Simulation summary

Crystal  Space group  Case  Method  Remark  Result
Ca3Ta2O8  I41/a  -  DD-r2SCANH with spin-orbit coupling  -  calculated electronic band gap 6.98 eV
Ca8AsP3I4  R-3m  V_P defect  HSE  further charges may be stable  (2+/1+) thermodynamic transition level above the valence band edge 0.93 eV; (2+/1+) thermodynamic transition level below the conduction band edge 1.34 eV
PaO(PO4)  C2/c  -  r²SCAN  -  calculated min. direct gap 3.38 eV; calculated Eg (with SOC) 3.12 eV
HgGa4Sb4Te  Cm  -  r²SCAN  -  calculated density 6.05 g cm⁻³; formation energy ΔEcp relative to the most competing phases 8 meV per atom; atomization energy per atom 2.65 eV atom⁻¹
C6H14O9  C2/c  -  r2SCAN+rVV10  -  E_above_hull 511 meV per atom; atomization energy per atom 4.01 eV atom⁻¹; calculated density 1.69 g cm⁻³
BaHf on amorphous ZrO2  -  -  r²SCAN  a learned potential made the glass; this method failed a lab check: effective work function on HfO₂  Φm,eff 3.53 eV
K2Na3Pb  R-3m  -  r²SCAN  -  3p-projected electron count per K site in the occupied bands 6.0; mean energy of the filled potassium 3p states measured from the Fermi level -15.92 eV; 6s-projected electron count per Pb site in the occupied bands 1.9; mean energy of the filled lead 6s states measured from the Fermi level -8.12 eV; 6p-projected electron count per Pb site in the occupied bands 3.6; mean energy of the filled lead 6p states measured from the Fermi level -1.14 eV
BiMnVO5  P-1  -  r2SCAN+U  -  E_above_hull 0.0 meV per atom; calculated density 5.80 g cm⁻³; formation energy per atom including spin-orbit coupling -2.019 eV atom⁻¹
Ca3Si2P4  P21/c  (100) surface, ending in Ca (out of CaSi) over half a plane of P, Si, 2 Ca, Si (out of CaSi) and P  r²SCAN  -  surface formation energy 1.09 J m⁻²
GeNb2O6  Cc  Cl_O defect, Wyck. 4a, frac. coords. 0.06 0.08 0.29  r2SCAN with HSE06 band edges  further charges may be stable  zero-phonon line for hole capture in charge state 0 2.26 eV; Franck-Condon shift dFC for capture of a hole by a center of charge 0 0.56 eV; ⟨ħω⟩ (h⁺ capture, initial q = 0) 77 meV; HR factor S, lower limit (h⁺ capture, charge state 0) 7.3; classical barrier for nonradiative hole capture in charge state 0 1.30 eV; emission peak energy for radiative hole capture in charge state 0 1.70 eV
AuNi2InSn4  P-3m1  -1% biaxial strain in the (11-20) plane  HSE  -  electronic density of states near the Fermi level (within about 0.2 eV) 0.349 states/eV per atom; strain energy 2.289 meV per atom; average in-plane stress (tensile positive) -1.734 GPa
Hf2TaFe5B2  P4/mbm  -  r²SCAN  -  g(EF) 0.17 per eV per atom
Mg16AgAl12  R3m  -  r²SCAN  -  E_f -0.01 eV atom⁻¹
Ca2NpVO6  P21/c  -  r²SCAN  -  V–O nearest-neighbor distance 1.98 Å; Np–O nearest-neighbor distance 2.10 Å; Ca–O nearest-neighbor distance 2.33 Å
NbSe3  P21/m  -  PBEsol+DMFT at 600 K with a fixed double counting  -  minimum of the magnetic-ion character at the VBM and at the CBM (DMFT, 0 if gapless or if the gap is set by a wide band) 0.00 %
Sb2Te3  -  Pb_Sb defect in a sheet, 25% Pb doping  HSE  doubtful  WF 5.23 eV
α'-Sr2SiO4  Pnma  O(1s) photoemission peak  HSE  -  binding energy relative to the valence band maximum 526.85 eV
C12H15NO4  P-1  -  r2SCAN+rVV10  -  elastic tensor component C24 2.8 GPa; elastic tensor component C25 -1.3 GPa; elastic tensor component C26 0.5 GPa; elastic tensor component C34 1.5 GPa; elastic tensor component C35 0.5 GPa; elastic tensor component C36 -0.4 GPa
R-3 MgTiO3(0001) on P42/mnm GeO2(101)  -  -  r2SCAN+rVV10  -  minimum atom–atom distance between film and substrate 2.03 Å
Na2AgMnCl6  P1  -  HSE  -  calculated bandgap Eg for a single spin orientation 5.05 eV
ScRhPd2  P4/mmm  -  LDA  -  wavenumber of the lowest-lying optical phonon at the Brillouin zone centre (negative if imaginary) 146.0 cm-1
Cu3Au4Al  I4/mmm  -  r²SCAN  -  Cu-3d N(EF) per eV per Cu atom 0.11; Au-5d N(EF) per eV per Au atom 0.084; Al-3p N(EF) per eV per Al atom 0.40
Ga5P3Te3  Cm  -  r²SCAN  -  bulk modulus 56 GPa
Lu3ScC2F4  Cm  -  r²SCAN  doubtful  direction-averaged optical dielectric constant 5.881; polarization-averaged long-wavelength refractive index 2.425
MnCu5  C2/m  -  r²SCAN  -  principal component of the electric field gradient at the manganese site 1.36 ×10²¹ V/m²; manganese electric field gradient (EFG) asymmetry parameter 0.38; absolute value of the nuclear quadrupole coupling constant of manganese 10.9 MHz; Mn NQR frequency ν_NQR (highest line) 3.18 MHz
SrBiO2Br  Cmcm  -  r²SCAN  -  ⟨V_Bader⟩(Sr) 18.3 Å3; ⟨V_Bader⟩(Bi) 21.5 Å3; ⟨V_Bader⟩(O) 14.7 Å3; ⟨V_Bader⟩(Br) 37.2 Å3
Eu2IrGa3  P63/mmc  -  r²SCAN  without LO-TO splitting  highest-frequency Γ mode without LO–TO splitting 217 cm-1
Sc6Ru5Au  Immm  -  r²SCAN  -  bulk modulus 147 GPa
Nd2MoTe3O12  Pnma  -  r2SCAN+rVV10  -  effective mass of holes in the b direction 1.6 mₑ; hole eff. mass (c direction) 7.3 mₑ; hole effective mass along the a axis 37 mₑ
VMoNbS6  Cm  -  MS-B86bl  -  electronic density of states near the Fermi level (within about 0.2 eV) 0.342 states/eV per atom
MnRh2Ga  Fm-3m  -1.5% [001] uniaxial strain  PBEsol+DMFT  -  highest long-lived on-site d-electron moment in the paramagnetic (PM) phase 3.879 μ_B; largest instantaneous d-electron local moment 3.999 μ_B
Sr6IrCu  C2/m  -  r2SCAN+rVV10  -  N(EF) with SOC 0.68 per eV per atom